Calculated properties

Crystal, Space group, Functional, Remark, Result
Co5NiCu2, #10, DFT (PBE), another spin order may be lower, magnetic moment per formula unit 8.42 μB
Ba3H2TeI2, #107, DFT (r2SCAN), -, net magnetic moment 0.00 μB per formula unit
SrNiGe3, #107, DFT (r2SCAN), -, total magnetic moment 0.00 μB/formula unit
AuCrSe2, R-3m, DFT (r2SCAN), -, magnetic moment per formula unit 0.00 μB